Task: estimate the DFT-r2SCAN result for orthorhombic silica in Ibam.
Answer: unit cell volume (36 atoms) 465.8 Å³

Q: What does r2SCAN+rVV10 give for triclinic Sb8Se3S9 in P-1?
A: The unit cell volume (40 atoms) is 1015 Å³.

Task: estimate the PET-OMat-S (machine-learned potential) result for hexagonal molybdenum in P6/mmm.
Answer: unit cell volume 48.14 Å³ and number of atoms in the cell 3

Task: estimate the DFT-PBEsol result for rhombohedral OsCdCl6 in R-3.
Answer: unit cell volume (hexagonal axes, 24 atoms) 537.5 Å³